First-principles data

Sr$_2$PtAu in Amm2 by r²SCAN -> states at the Fermi level per eV per atom of its element (Sr 4d) 0.37, states at the Fermi level per eV per atom of its element (Pt 5d) 0.12, states at the Fermi level per eV per atom of its element (Au 5d) 0.031
Cs3Tm2YS6 in C2/m by r2SCAN+rVV10 shifted to the HSE06 gap -> refractive index at long wavelengths 2.17, electronic permittivity 4.72, refractive index at 589 nm 2.27, birefringence at long wavelengths 0.046, birefringence at 589 nm 0.058, Abbe number 16
LiMnInI$_4$ in P2$_1$/m by r2SCAN+U+rVV10 -> field gradient Vzz (Li) -0.058 ×10²¹ V/m², field gradient's asymmetry (Li) 0.02, quadrupole coupling size (Li) 0.056 MHz, highest NQR line (Li) 0.028 MHz, field gradient Vzz (Mn) -2.67 ×10²¹ V/m², field gradient's asymmetry (Mn) 0.11
Y$_5$Pb$_3$ in P6$_3$/mcm by r²SCAN -> formation energy -0.74 eV per atom [experiment: formation enthalpy = -0.6934 eV/atom (direct isoperibol calorimetry)]
Ta2TcOs in Fm-3m by r²SCAN -> density 16.98 g/cm³, energy above competing phases 11 meV/atom, cohesive energy 8.06 eV/atom, states at Fermi level 0.52 per eV per atom
ZrV2Al5 in I4/mmm by r²SCAN -> reflectance (450 nm) 51 %, reflectance (550 nm) 53 %, reflectance (633 nm) 54 %, reflectance (650 nm) 54 %
(110)-oriented Y$_4$C$_5$ surface in Pbam, terminated by C over C and Y by r²SCAN -> outer atoms move out from slab middle (C) -0.34 Å
Sr$_2$Zn$_3$InAl$_4$ in P$\bar{4}$m2 by r²SCAN -> shear modulus 39.7 GPa, Young's modulus 96.9 GPa, Poisson ratio 0.22, density 4.58 g/cm³, hydrostatic bulk modulus 57.7 GPa, universal anisotropy index 0.37
Ni$_3$In in P6$_3$/mmc, (0001) biaxial strain, ε = +4.5% by CHGNet 0.3.0 (machine-learned potential) -> energy relative to the unstrained cell 22.60 meV/atom, mean in-plane stress, positive in tension 5.246 GPa
Rb$_2$Co$_3$Ni$_6$In$_6$Sn$_5$ in R3m by r2SCAN+rVV10 -> density 7.34 g/cm³, energy above competing phases 80 meV/atom, cohesive energy 3.76 eV/atom, states at Fermi level 0.43 per eV per atom
KCaBeCl$_5$ in C2/c by r2SCAN+rVV10 -> field gradient Vzz (K) 2.31 ×10²¹ V/m², field gradient's asymmetry (K) 0.87, quadrupole coupling size (K) 3.37 MHz, highest NQR line (K) 1.89 MHz, field gradient Vzz (Ca) -3.54 ×10²¹ V/m², field gradient's asymmetry (Ca) 0.35
Ba$_4$Sr$_3$MgGe$_4$ in Pm, (001) biaxial strain, ε = +0.75% by GGA-PBEsol -> volume 33.3 Å³ per atom
C$_{13}$H$_{19}$ClO$_4$ in P2$_1$ by r2SCAN with spin–orbit coupling -> valence spin splitting 2 meV, conduction spin splitting 0.00 meV
Y$_2$ScHfN$_4$ in P2/m by r²SCAN -> states at the Fermi level 0.14 per eV per atom
Ti$_3$MgN$_2$ in P6$_3$/mmc by r2SCAN+D3(BJ) -> density of states within about 0.4 eV of the Fermi level 0.518 states/eV per atom
LaO2 in C2/m, (010) surface, 8.2 Å film by MVS -> surface ionization energy 3.76 eV